Formula  Symmetry  Functional  Remark  Result
Cu2NiSbS4  I-42m  r2SCAN  -  Fermi-level DOS projected onto Cu 3d orbitals (per eV per Cu atom) 0.15; Fermi-level DOS projected onto Ni 3d orbitals (per eV per Ni atom) 0.82; Fermi-level DOS projected onto Sb 5s orbitals (per eV per Sb atom) 0.12; Fermi-level DOS projected onto Sb 5p orbitals (per eV per Sb atom) 0.073; Fermi-level DOS projected onto S 3p orbitals (per eV per S atom) 0.24
Mo1 Se16 Ti11  Pm  PBEsol  -  density of states within about 0.4 eV of the Fermi energy 0.565 states/eV per atom
Y5Zn4Ga  P4/mmm  r2SCAN  -  bulk elastic modulus 67 GPa
Hf1 N4 Nb1 Zr2  P3m1  r2SCAN  -  room-temperature resistivity 50.2 μΩ cm
PrMg₂(110) on a CuAlTe₂(110) substrate  -  r²SCAN+rVV10  this method failed a lab check: work of separation  ideal work of separation (W_sep) 1.71 J m-2
CaS(100) deposited on BaTe₂(101)  -  r²SCAN+rVV10 with HSE06 band edges  -  band offset VBM(film) − VBM(substrate) -1.03 eV; band offset CBM(film) − CBM(substrate) 1.29 eV
RhF₃ (rhodium trifluoride)  R3̄c  r2SCAN  -  Voigt–Reuss–Hill shear modulus 38.97 GPa; Hill Young's modulus EH 98.41 GPa; single-crystal elastic constant C11 109.5 GPa; single-crystal elastic constant C12 28.91 GPa; single-crystal elastic constant C13 59.12 GPa; single-crystal elastic constant C33 120.8 GPa
As1 Fe2 Mn2 S1  Cmcm  r2SCAN  -  bulk elastic modulus 95 GPa